First-principles data

compound; space group; method; theoretical blueshift of the absorption onset from the bandgap [eV]; energy at which direct absorption first reaches 10 per micrometre [eV]; α_dir(589 nm) [per μm]; limiting efficiency of a 0.5-micrometre-thick solar cell based on the direct absorption spectrum [%]
tetragonal Ba2Ca2BiPO; #107; r2SCAN+rVV10 shifted to the HSE06 gap; 0.02; 2.56; 6.7; 27.2